HSEsol predicts that B substituting for N in Y₄CNSe₂ (#10) (sublattice concentration 1/4) has a density of states within about 0.4 eV of the Fermi level of 0.145 states/eV per atom.

r²SCAN gives GdAu (#63) a shear modulus of 23.6 GPa, a Young's modulus of 64.9 GPa, a Poisson ratio of 0.37, a density of 12 g/cm³, a hydrostatic bulk modulus of 84.3 GPa and a universal anisotropy index of 2.6.

r²SCAN+rVV10 predicts that SrAgBrCl₂ (#11) has a formation energy of -1.81 eV/atom.

r²SCAN and r²SCAN+rVV10 predicts that Ba₈Bi₄H₂O (#139) (remark: has imaginary modes) has an electronic permittivity of 8.91, a refractive index of 2.98, a birefringence of 0.110, a reflectance below the gap of 0.248, an electronic polarisability of 90.3 Å³ per formula unit and a highest polar longitudinal frequency of 870 cm-1.

HSE predicts that AgAlP₂S₆ (#5) has a calculated band gap of 2.82 eV.

r²SCAN+U predicts that MnSnGeO₅ (#15) has a field gradient Vzz (Mn) of 9.64 ×10²¹ V/m², a field gradient's asymmetry (Mn) of 0.63, a quadrupole coupling size (Mn) of 76.9 MHz, a highest NQR line (Mn) of 21.6 MHz, a field gradient Vzz (Sn) of -9.40 ×10²¹ V/m² and a field gradient's asymmetry (Sn) of 0.60.

LDA predicts that Cd₃Y₄Fe₂ (#10) has a magnetic moment of 0.28 μB/atom.

r²SCAN+rVV10 shifted to the HSE06 gap predicts that C₁₉H₁₂N₂O₂ (#20) has a refractive index at long wavelengths of 1.87, an electronic permittivity of 3.50, a refractive index at 589 nm of 1.94, a birefringence at long wavelengths of 0.390, a birefringence at 589 nm of 0.454 and a Abbe number of 16.